{"formula": "Zr4Hf8MgLi3N16", "sg": "P4/mmm", "xc": "r²SCAN", "total spin moment [μB per formula unit]": 0.00}
{"formula": "KTaMoSe4", "sg": "Pmm2", "xc": "r2SCAN+rVV10", "magnetic moment per formula unit [μB]": 0.00}
{"formula": "Bi4Al2Ba3", "sg": "C2/c", "xc": "HSE", "magnetic moment [μB per formula unit]": 0.00}
{"formula": "Fe4Pt5", "sg": "I4/mmm", "xc": "GGA-PBEsol", "net magnetic moment [μB per formula unit]": 12.79}